{"compound": "rhombohedral MnBr", "space_group": "#166", "method": "r2SCAN+U+rVV10 fit to orders", "magnon bandwidth from energy mapping [meV]": 230, "Curie-Weiss temperature from energy mapping [K]": -1189, "magnon velocity from energy mapping [km s⁻¹]": 68.5}
{"compound": "monoclinic FeNiLiO3", "space_group": "#12", "method": "r2SCAN+U fit to orders", "magnon bandwidth from energy mapping [meV]": 146, "Curie-Weiss temperature from energy mapping [K]": -383, "magnon velocity from energy mapping [km s⁻¹]": 26.2, "mean-field Néel temperature T_N from energy mapping [K]": 661}
{"compound": "MnSeO4", "space_group": "Cmcm", "method": "r2SCAN+U fit to orders", "magnon bandwidth from energy mapping [meV]": 5, "Curie-Weiss temperature from energy mapping [K]": -50, "magnon velocity from energy mapping [km s⁻¹]": 2.5, "mean-field Néel temperature T_N from energy mapping [K]": 34}
{"compound": "KPdCrF6", "space_group": "P-31c", "method": "r2SCAN+U fit to orders", "magnon bandwidth from energy mapping [meV]": 9, "Curie-Weiss temperature from energy mapping [K]": -27}